Computed values

Crystal	Space group	Theory	Density [g/cm³]	Energy above competing phases [meV/atom]	Cohesive energy [eV/atom]
monoclinic C<sub>4</sub>Cs<sub>3</sub>NaPd<sub>2</sub>	Cm	r2SCAN	4.17	93	4.17
MgGeAs2	I-42d	r2SCAN	4.16	7	3.19